TlVMo$_{3}$S$_{8}$ (P6$_{3}$/mmc, No. 194) by r2SCAN+rVV10 => volume of the unit cell 574.1 Å³, number of atoms in the cell 26